First-principles data

## 1:2 ordered perovskite Ba3CoNb2O9
DFT (r2SCAN) results
unit cell volume (Z = 1): 205.1 Å³